Simulation summary

potassium zirconate (K2ZrO3) (space group Pnma, #62) / DFT-r2SCAN / Zr quadrupolar coupling magnitude: 33.3 MHz / position of the highest-frequency peak in the zirconium NQR spectrum: 8.92 MHz
VMnGa2 (space group P4/mmm) / DFT-r2SCAN / 3d-projected local density of states at the Fermi level per eV per vanadium atom: 0.67 / 3d-projected local density of states at the Fermi level per eV per manganese atom: 0.46 / 4s-projected local density of states at the Fermi level per eV per gallium atom: 0.008 / 4p-projected local density of states at the Fermi level per eV per gallium atom: 0.085
C16H4Cl4N4 (space group P-1, #2), +1% biaxial strain in the (001) plane, other dimensions held / r2SCAN+D3(BJ) / E_strain: 0.279 meV atom⁻¹ / ⟨σ_∥⟩ (tension positive): 0.348 GPa
CaRh3Ga2 (space group P6/mmm, #191) / DFT (LDA) / average DOS within approximately ±0.4 eV of the Fermi level: 0.611 states/eV per atom
Cs2AgCrI6 (space group Fm-3m, #225) / r2SCAN + SOC / magnetic anisotropy constant K: -0.28 MJ/m³ / MAE: -0.67 meV per magnetic atom
Ir2TaMo3N3 (space group P6_3mc, #186), (0001) facet, slab: large / DFT-r2SCAN / nitrogen adsorption energy calculated with the r²SCAN functional: -0.19 eV / oxygen adsorption energy calculated with the r²SCAN functional: 0.89 eV / E_ads(N) − E_ads(O) (r2SCAN): -1.09 eV
ordered Cs0.5K0.5HI2 (space group I422, #97), on the lattice of CsRbH2I4 / HSE06+BSE / E_b (lowest direct exciton): 0.716 eV / real part of the complex refractive index at 589 nm with excitonic effects: 2.123
Y5RuCu4 (space group P4/mmm, #123) / DFT-r2SCAN / imaginary dielectric function ε_2 (interband only) at 3 eV: 6.8 / imaginary dielectric function ε_2 (interband only) at 5 eV: 9.0
Mo2RhPt5 (space group Amm2) / DFT-r2SCAN / average Bader volume of Mo: 12.2 Å³ / average Bader volume of Rh: 14.4 Å³ / average Bader volume of Pt: 16.3 Å³
La2MgIr2Al (space group Ibam, #72) / DFT-r2SCAN / EFG tensor eigenvalue V_zz for La: 1.85 ×10²¹ V/m² / La quadrupolar coupling magnitude: 9.22 MHz / position of the highest-frequency peak in the lanthanum NQR spectrum: 1.97 MHz / EFG tensor eigenvalue V_zz for Mg: 0.24 ×10²¹ V/m² / Mg quadrupolar asymmetry parameter η_Q: 0.30
La2Al3Ge (space group Pmm2, #25) / DFT-HSE06 / enthalpy of formation: -0.72 eV atom⁻¹
Sr2Co2P2N (space group C2/m, #12) / DFT-r2SCAN (remark: metallic, and in good metals electrons carry most of the heat) / B/G: 1.51 / speed of longitudinal sound waves: 5.34 km/s / transverse elastic wave velocity v_t: 3.16 km/s / Debye velocity: 3.50 km/s / Debye characteristic temperature: 402 K / minimum lattice contribution to the thermal conductivity: 0.97 W m⁻¹ K⁻¹
Ga3AlP3N (space group Amm2) / DFT-PBEsol / cell volume per atom: 17.5 Å³ per atom
NaLiGaSbS4 (space group P2/m, #10) / DFT-PBEsol / enthalpy of formation: -0.79 eV atom⁻¹
La3Ir7Zn2 (space group R-3m, #166) / DFT-r2SCAN / 5d-projected electron count per La site in the occupied bands: 2.3 / lanthanum 5d band centre (filled states only, Fermi level at zero): -3.14 eV / 4f-projected electron count per La site in the occupied bands: 0.2 / lanthanum 4f band centre (filled states only, Fermi level at zero): -2.09 eV / 5d-projected electron count per Ir site in the occupied bands: 8.0 / iridium 5d band centre (filled states only, Fermi level at zero): -2.82 eV
Ba6CoSc2Ta3O18 (space group P-3m1, #164) / r2SCAN+rVV10 / enthalpy of formation: -3.33 eV atom⁻¹